DFT results

## La<sub>3</sub>CTe (Pnma, orthorhombic), (101) slab
PBEsol results
surface energy: 0.62 J/m2

## AgCuAl<sub>2</sub>Te<sub>4</sub> (I-4, tetragonal), (102) slab
r2SCAN+rVV10 results
surface energy: 0.52 J/m2

## Ti4MoCo3 (P4/mmm), (110) surface, 10.7 Å film
HSE06 results
remark: doubtful: it includes the strain energy of another functional's geometry
surface energy: 2.04 J/m2

## MnPd<sub>7</sub> (Fm-3m, cubic), (100) slab
r2SCAN results
surface energy: 1.76 J/m2

## LaMn<sub>2</sub>Si<sub>2</sub> (I4/mmm, tetragonal), (001) slab
r2SCAN results
surface energy: 1.47 J/m2

## Mg2Sn (P-62m), (21-31) surface
r2SCAN results
surface energy: 0.63 J/m2

## ordered TiNiGe<sub>0.5</sub>Si<sub>0.5</sub> (Pmc2<sub>1</sub>, orthorhombic), (010) slab, 21.1 Å film
HISS results
remark: doubtful: it includes the strain energy of another functional's geometry
surface energy: 2.73 J/m2

## ScNi<sub>2</sub>Pd<sub>4</sub> (Cmmm, orthorhombic), (171) slab
r2SCAN results
surface energy: 1.67 J/m2